- monoclinic CaMg₂NiGe₃ (C2/m, #12): Meep, on r²SCAN image contrast of the mask's dense lines 92.9 %, best focus (BF) difference between two pitches on the photomask 12.9 nm